{"formula": "TmTiGe", "sg": "P4/nmm, tetragonal", "xc": "DFT-r2SCAN", "energy above hull [meV/atom]": 0.0, "states at Fermi level [per eV per atom]": 0.39, "unenhanced Sommerfeld coefficient [mJ/(mol K²)]": 2.79, "density [g/cm³]": 7.90, "net moment without 4f moments [μB per formula unit]": 0.51}
{"formula": "Na2Cu2F5", "sg": "C2/m", "xc": "DFT-r2SCAN", "energy above hull [meV/atom]": 95, "cohesive energy [eV/atom]": 3.76, "states at Fermi level [per eV per atom]": 0.13, "unenhanced Sommerfeld coefficient [mJ/(mol K²)]": 2.79, "density [g/cm³]": 3.91}
{"formula": "SrIn2", "sg": "P63/mmc", "xc": "DFT-r2SCAN", "isochoric heat capacity (50 K) [J/(mol K)]": 39.3, "isochoric heat capacity (100 K) [J/(mol K)]": 62.1, "isochoric heat capacity (200 K) [J/(mol K)]": 71.4, "isochoric heat capacity (298 K) [J/(mol K)]": 73.2, "isochoric heat capacity (600 K) [J/(mol K)]": 74.4, "isochoric heat capacity (1000 K) [J/(mol K)]": 74.7}
{"formula": "hexagonal Mn₃Sn", "sg": "P6₃/mmc, hexagonal", "xc": "DFT-r2SCAN", "energy above hull [meV/atom]": 17, "cohesive energy [eV/atom]": 3.28, "states at Fermi level [per eV per atom]": 0.73, "unenhanced Sommerfeld coefficient [mJ/(mol K²)]": 6.84, "density [g/cm³]": 7.13, "formation energy with spin-orbit coupling [eV/atom]": -0.038, "expt.": "Sommerfeld coefficient = 32.48 mJ/(mol K²) (single crystal, fit over 2-15 K, low-temperature specific heat)"}
{"formula": "YPd₄Ge₂", "sg": "P4₂/mnm, tetragonal", "xc": "DFT-r2SCAN", "energy above hull [meV/atom]": 20, "cohesive energy [eV/atom]": 4.78, "states at Fermi level [per eV per atom]": 0.46, "unenhanced Sommerfeld coefficient [mJ/(mol K²)]": 7.56, "density [g/cm³]": 9.19}
{"formula": "Ta₄Mn₂Si₅", "sg": "Ibam, orthorhombic", "xc": "DFT-r2SCAN", "energy above hull [meV/atom]": 44, "cohesive energy [eV/atom]": 6.11, "states at Fermi level [per eV per atom]": 0.38, "unenhanced Sommerfeld coefficient [mJ/(mol K²)]": 9.9, "density [g/cm³]": 10.3, "formation energy with spin-orbit coupling [eV/atom]": -0.506}
{"formula": "amorphous Si₀.₅₃B₀.₄₇O₁.₇₇", "xc": "r2SCAN+rVV10", "remark": "a learned potential made the glass; the cells have voids", "vibrational entropy at 300 K [k_B per atom]": 1.67, "zero-point energy [meV/atom]": 116}
{"formula": "Ni₂Rh₇Ir₂", "sg": "P1̄, triclinic", "xc": "DFT-r2SCAN", "energy above hull [meV/atom]": 32, "cohesive energy [eV/atom]": 5.59, "states at Fermi level [per eV per atom]": 1.23, "unenhanced Sommerfeld coefficient [mJ/(mol K²)]": 31.8, "density [g/cm³]": 13.84, "formation energy with spin-orbit coupling [eV/atom]": 0.009}
{"formula": "(110)-oriented B2 RhZn surface", "case": "10.5-Å-thick slab", "xc": "PBEsol+DMFT", "electronic heat capacity coefficient γ [mJ/(mol K²)]": 3.352}
{"formula": "MgSc₂S₃", "sg": "P3̄m1, trigonal", "xc": "r2SCAN, harmonic", "ratio of the lowest phonon gap's upper edge to its lower (1 if there is no gap) by r2SCAN": 1.04, "zero-point energy by r2SCAN [meV per atom]": 42.9, "vibrational entropy at 298 K by r2SCAN [J/(mol K)]": 152.4}
{"formula": "A15 Nb₃Sb", "xc": "PBEsol+DMFT", "electronic heat capacity coefficient γ [mJ/(mol K²)]": 4.164, "expt.": "Sommerfeld coefficient = 4.4 mJ/(mol K²) (A15, heat capacity)"}
{"formula": "MgRh₂Ga", "sg": "P4/mmm, tetragonal", "xc": "DFT-r2SCAN", "energy above hull [meV/atom]": 9, "cohesive energy [eV/atom]": 4.58, "states at Fermi level [per eV per atom]": 0.29, "unenhanced Sommerfeld coefficient [mJ/(mol K²)]": 2.76, "density [g/cm³]": 8.97}
{"formula": "LaFeSn₃", "sg": "I4mm, tetragonal", "xc": "PBEsol+DMFT", "electronic heat capacity coefficient γ [mJ/(mol K²)]": 7.860}
{"formula": "Rh₂Zn₃Sn₂", "sg": "P6₃/mmc, hexagonal", "xc": "DFT-r2SCAN", "energy above hull [meV/atom]": 35, "cohesive energy [eV/atom]": 3.48, "states at Fermi level [per eV per atom]": 0.42, "unenhanced Sommerfeld coefficient [mJ/(mol K²)]": 6.86, "density [g/cm³]": 8.71, "formation energy with spin-orbit coupling [eV/atom]": -0.358}
{"formula": "V₃W", "sg": "Fm3̄m, cubic", "xc": "PBEsol+DMFT", "electronic heat capacity coefficient γ [mJ/(mol K²)]": 16.280}
{"formula": "CdPdBr5", "sg": "C2/c", "xc": "r2SCAN+rVV10", "energy above hull [meV/atom]": 47, "cohesive energy [eV/atom]": 2.49, "states at Fermi level [per eV per atom]": 0.08, "unenhanced Sommerfeld coefficient [mJ/(mol K²)]": 1.33, "density [g/cm³]": 5.27}
{"formula": "LaY₂RhAl₃Si₂", "sg": "Amm2, orthorhombic", "xc": "DFT-r2SCAN", "energy above hull [meV/atom]": 31, "cohesive energy [eV/atom]": 5.04, "states at Fermi level [per eV per atom]": 0.28, "unenhanced Sommerfeld coefficient [mJ/(mol K²)]": 5.94, "density [g/cm³]": 5.07}
{"formula": "NaMnVO₄", "sg": "Pnma, orthorhombic", "xc": "r2SCAN+U", "vibrational entropy (50 K) [J/(mol K)]": 11.9, "vibrational entropy (100 K) [J/(mol K)]": 42.7, "vibrational entropy (200 K) [J/(mol K)]": 105.0, "vibrational entropy (298 K) [J/(mol K)]": 154.7, "vibrational entropy (600 K) [J/(mol K)]": 259.0, "vibrational entropy (1000 K) [J/(mol K)]": 343.7}
{"formula": "Ag₂Al₅", "sg": "R3̄m, rhombohedral", "xc": "DFT-r2SCAN", "energy above hull [meV/atom]": 13, "cohesive energy [eV/atom]": 3.40, "states at Fermi level [per eV per atom]": 0.35, "unenhanced Sommerfeld coefficient [mJ/(mol K²)]": 5.74, "density [g/cm³]": 5.10}
{"formula": "Bi₂RhS₄", "sg": "C2/m, monoclinic", "xc": "DFT-r2SCAN", "energy above hull [meV/atom]": 105, "cohesive energy [eV/atom]": 3.50, "states at Fermi level [per eV per atom]": 0.18, "unenhanced Sommerfeld coefficient [mJ/(mol K²)]": 2.94, "density [g/cm³]": 6.82, "formation energy with spin-orbit coupling [eV/atom]": -0.317}
{"formula": "Co₂AgCu", "sg": "R3m, rhombohedral", "xc": "PBEsol+DMFT", "electronic heat capacity coefficient γ [mJ/(mol K²)]": 48.80}
{"formula": "Sr₂PdAu₃As₄", "sg": "P4̄m2, tetragonal", "xc": "DFT-r2SCAN", "energy above hull [meV/atom]": 127, "cohesive energy [eV/atom]": 3.56, "states at Fermi level [per eV per atom]": 0.37, "unenhanced Sommerfeld coefficient [mJ/(mol K²)]": 8.8, "density [g/cm³]": 8.99, "formation energy with spin-orbit coupling [eV/atom]": -0.623}
{"formula": "Al4VO7", "sg": "Cmcm", "xc": "r2SCAN+U", "vibrational entropy (50 K) [J/(mol K)]": 6, "vibrational entropy (100 K) [J/(mol K)]": 32, "vibrational entropy (200 K) [J/(mol K)]": 102, "vibrational entropy (298 K) [J/(mol K)]": 169, "vibrational entropy (600 K) [J/(mol K)]": 334, "vibrational entropy (1000 K) [J/(mol K)]": 474}
{"formula": "B20 cobalt monosilicide (CoSi)", "xc": "PBEsol+DMFT", "electronic heat capacity coefficient γ [mJ/(mol K²)]": 0.992, "expt.": "Sommerfeld coefficient = 1.1 mJ/(mol K²) (B20)"}